Computed values

Formula  Space group  System  Method  Remark  Result
HfO2  Pca2_1  W-on-Hf substitution (W_Hf)  DD-RSH-CAM  further charges may be stable  transition level above valence band (+2/+1) 3.29 eV; transition level below conduction band (+2/+1) 3.90 eV; transition level above valence band (+1/0) 3.63 eV; transition level below conduction band (+1/0) 3.56 eV; transition level above valence band (0/-1) 5.01 eV; transition level below conduction band (0/-1) 2.17 eV
wurtzite-derived ZnSiN2  -  missing Zn atom (V_Zn)  HSE06  further charges may be stable  transition level above valence band (+4/+1) 0.09 eV; transition level below conduction band (+4/+1) 4.74 eV; transition level above valence band (+1/0) 0.70 eV; transition level below conduction band (+1/0) 4.13 eV; transition level above valence band (0/-1) 1.14 eV; transition level below conduction band (0/-1) 3.69 eV
beta-Ga2O3  C2/m  Al–S complex (Al_Ga–S_O)  PBE0  the host may rearrange around Al_Ga–S_O(+4)  transition level above valence band (+4/+2) 1.63 eV
MgZrN2  R-3m  S on N's site  HSE06  further charges may be stable  transition level above valence band (+1/0) 2.04 eV; transition level below conduction band (+1/0) 0.00 eV
Mg3Nb6O11  P-3m1  C on O's site, site 3f at 0.5 0 0.5  r2SCAN with HSE06 band edges  further charges may be stable  transition level above valence band (0/-1) 0.77 eV; transition level below conduction band (0/-1) 0.46 eV; transition level above valence band (-1/-2) 1.07 eV
Zn7P10  Fdd2  Si-on-P substitution (Si_P), at (0.05, 0.37, 0.6) on the 16b Wyckoff position  HSE06  further charges may be stable  transition level above valence band (+1/-1) 0.49 eV; transition level below conduction band (+1/-1) 1.63 eV
Ra2B5O9I  Pnn2  F on O's site, site 4c at 0.06 0.28 0.42  HSE06  -  transition level above valence band (+1/0) 4.70 eV; transition level below conduction band (+1/0) 0.65 eV; transition level above valence band (0/-1) 5.16 eV; transition level below conduction band (0/-1) 0.19 eV
Hf–Si–N–O glass (18.2 at.% Hf, 18.2 at.% Si, 18.2 at.% N and 45.5 at.% O)  -  Pb-on-Hf substitution (Pb_Hf), site average  r2SCAN  the same calculation in HSE06 failed its lab check in oxides; a learned potential made the glass  transition level above valence band (+1/0) 0.26 eV; transition level above valence band (0/-1) 0.93 eV; transition level above valence band (-1/-2) 0.82 eV; transition level above valence band (+1/-1) 0.59 eV; transition level above valence band (0/-2) 0.88 eV; transition level above valence band (+1/-2) 0.67 eV
BiRuSe  P21/c  Se vacancy  DD-RSH-CAM  -  transition level above valence band (-1/-2) 0.41 eV; transition level below conduction band (-1/-2) 0.42 eV
AgMg2GaTe4  I-42m  missing Te atom (V_Te)  HSE06  -  transition level above valence band (+2/0) 0.84 eV; transition level below conduction band (+2/0) 1.34 eV
TaVO5  P2_1/c  native Ta interstitial (Ta_i)  r2SCAN with HSE06 band edges  further charges may be stable  transition level above valence band (+5/+4) 2.67 eV; transition level below conduction band (+5/+4) 0.94 eV
ZnSnSbAs  Cc  missing As atom (V_As)  r2SCAN+rVV10 with HSE06 band edges  -  transition level above valence band (0/-1) 0.01 eV; transition level below conduction band (0/-1) 0.50 eV
β-Ca2SiO4  P2_1/c  missing Si atom (V_Si)  r2SCAN with HSE06 band edges  further charges may be stable  transition level above valence band (+2/+1) 1.35 eV; transition level below conduction band (+2/+1) 5.29 eV; transition level above valence band (+1/0) 1.69 eV; transition level below conduction band (+1/0) 4.96 eV; transition level above valence band (0/-2) 2.62 eV; transition level below conduction band (0/-2) 4.02 eV
Ca3Al2Si3O12  Ia-3d  Ti on Al's site  DD-RSH-CAM  -  transition level above valence band (+1/0) 4.46 eV; transition level below conduction band (+1/0) 4.72 eV; transition level above valence band (0/-1) 7.51 eV; transition level below conduction band (0/-1) 1.67 eV
Al–O glass (40 at.% Al and 60 at.% O)  -  Pt-on-Al substitution (Pt_Al), site average  HSE06  this method failed its lab check; a learned potential made the glass  transition level above valence band (-2/-3) 4.13 eV; transition level below conduction band (-2/-3) 1.33 eV; transition level above valence band (-1/-3) 4.25 eV; transition level below conduction band (-1/-3) 1.21 eV
YAg2GaS4  P1  missing Y atom (V_Y), 1a (0.86, 0.08, 0.44)  HSE06  further charges may be stable  transition level above valence band (-1/-3) 0.93 eV; transition level below conduction band (-1/-3) 0.83 eV
SbSiTe3  R-3  H at an interstitial site (H_i)  r2SCAN+rVV10 with HSE06 band edges  further charges may be stable  transition level above valence band (+1/-1) 0.10 eV; transition level below conduction band (+1/-1) 0.82 eV
Ba4TiSb4  P42/nmc  interstitial Ti  r2SCAN+rVV10 with HSE06 band edges  -  transition level above valence band (+3/+2) 0.02 eV; transition level below conduction band (+3/+2) 1.07 eV; transition level above valence band (+2/+1) 0.76 eV; transition level below conduction band (+2/+1) 0.33 eV; transition level above valence band (+1/0) 0.99 eV; transition level below conduction band (+1/0) 0.09 eV
triclinic NbS3  -  Cl-on-S substitution (Cl_S), lattice site 2i, frac. coords [0.04, 0.13, 0.84]  HSE06  -  transition level above valence band (+1/-1) 0.46 eV; transition level below conduction band (+1/-1) 0.63 eV
La2ZnTiO6  P21/c  Mg on La's site  r2SCAN with HSE06 band edges  -  transition level above valence band (+1/-1) 0.61 eV; transition level below conduction band (+1/-1) 4.07 eV
Al–Mg–O glass (28.6 at.% Al, 14.3 at.% Mg and 57.1 at.% O)  -  N-on-O substitution (N_O), site average  r2SCAN  the same calculation in HSE06 failed its lab check; a learned potential made the glass  transition level above valence band (+1/0) 0.53 eV; transition level above valence band (0/-1) 1.15 eV; transition level above valence band (+1/-1) 0.84 eV
Ag2SnSe3  Imm2  native Sn interstitial (Sn_i)  r2SCAN+rVV10 with HSE06 band edges  further charges may be stable  transition level above valence band (+1/0) 0.05 eV; transition level below conduction band (+1/0) 0.06 eV
Li2In2SiSe6  Cc  In vacancy, site 4a at 0.34 0.07 0.01  HSE06  further charges may be stable  transition level above valence band (+3/+2) 0.00 eV; transition level below conduction band (+3/+2) 2.46 eV; transition level below conduction band (+2/+1) 2.02 eV; transition level above valence band (+1/-1) 1.05 eV; transition level below conduction band (+1/-1) 1.40 eV
CaGa2S4  Fddd  Ga vacancy, site 32h at 0.09 0.3 0.25  r2SCAN with HSE06 band edges  further charges may be stable  transition level above valence band (+3/+1) 0.64 eV; transition level below conduction band (+3/+1) 3.31 eV; transition level above valence band (+1/-1) 1.66 eV; transition level below conduction band (+1/-1) 2.29 eV; transition level above valence band (-2/-3) 2.23 eV; transition level below conduction band (-2/-3) 1.72 eV